First-principles data

r²SCAN gives As2 Ca1 Pt2 Zr1 [P63/mmc, #194] a d_NN(Pt–As) of 2.49 Å, a d_NN(Zr–Pt) of 2.84 Å and a d_NN(Ca–As) of 3.05 Å. r2SCAN+U predicts that Al1 O4 W1 [C2/m, #12] (calculated at 300 K) has a κ_ph of 32 W m⁻¹ K⁻¹, an isotope-pure lattice thermal conductivity (LTC) of 33 W m⁻¹ K⁻¹, a κ_lat (grain size 100 nm) of 17 W m⁻¹ K⁻¹, a lattice heat diffusivity of 11 mm²/s, an isochoric volumetric heat capacity of 2.87 MJ/(m³ K) and a heat-capacity-weighted anharmonic linewidth (% of frequency) of 0.87. HSE predicts that ordered In0.8Ga0.2P [I-4, #82] has a frequency of the lowest Γ-point optical mode (negative values denote imaginary frequencies) of 81.78 1/cm. r2SCAN+rVV10 predicts that Cs2Na2P2Se6 [C2/m] has a principal component of the electric field gradient at the cesium site of 8.61 ×10²¹ V/m², an EFG asymmetry parameter η at the Cs site of 0.28, a magnitude of e²qQ/h at the Cs site of 0.714 MHz, a highest zero-field quadrupole resonance frequency of the Cs nuclei of 0.152 MHz, a principal component of the electric field gradient at the sodium site of -1.58 ×10²¹ V/m² and an EFG asymmetry parameter η at the Na site of 0.89. r2SCAN+rVV10 shifted to the HSE06 gap predicts that Ba6 H2 I1 N3 [P-3m1, #164] has a n_∞ of 2.37, a high-frequency dielectric constant ε_∞ of 5.60, a n(589 nm) of 2.66, a Δn (long-wavelength limit) of 0.011, a birefringence at 589 nm of 0.033 and an energy at which direct absorption first reaches 1 per micrometre of 2.25 eV. HSE gives ordered In0.25Al0.75P(2 1 0) surface [P-43m, #215] (In (out of InAl) termination above P, a half layer of Al and P, from the bulk band edges) a surface EA of 2.99 eV. r2SCAN+rVV10 gives C8H10FNO4 [C2, #5] a d_NN(H–O) of 1.00 Å, a d_NN(H–N) of 1.03 Å, a d_NN(C–H) of 1.08 Å, a d_NN(C–O) of 1.22 Å, a d_NN(C–F) of 1.41 Å and a d_NN(C–N) of 1.49 Å. HSE predicts that ordered Rb0.5Li0.5F [C2/c, #15] has a calculated lowest direct bandgap of 8.60 eV and a calculated SOC-corrected band gap of 8.58 eV. r2SCAN+D4 predicts that Pt2S3 [Cmmm] has a bulk modulus K of 131 GPa. HSE gives Br1 H1 I1 Rb1 [Pm, #6] a calculated band gap of 4.84 eV. r2SCAN+rVV10 predicts that In1 La1 Mg1 Se3 [Cmcm, #63] has a mean atomic volume of 29.5 Å3/atom. r2SCAN with HSE06 band edges gives V_Na in Ga4 La1 Na1 S8 [Fddd, #70] (remark: further charges may be stable) a N_unpaired (q = 0) of 1 and a N_unpaired (q = -1) of 0.00. r²SCAN gives the (111) surface of SrCa5O6 [C2/m] (ending in Ca2O2 over SrCaO2) a surface formation energy of 1.21 J m-2. rVV10 predicts that BiSb3S6 [Cm] (at 0.5 GPa) has a frequency of the lowest Γ-point optical mode (negative values denote imaginary frequencies) of 48.13 1/cm. r²SCAN gives the 193Ir Mössbauer parameters of In4 Ir2 La3 [P-6, #174] an average Mössbauer isomer shift (IS) referenced to iridium metal of 0.99 mm/s. r²SCAN gives Zn_Mn in tetragonal MnN (substituted fraction x = 1/16) a lattice constant a of 2.976 Å, a lattice parameter c of 4.165 Å, a ⟨d⟩ from the doped site to its 6 NNs of 2.167 Å and a volume change per atom of 0.260 %.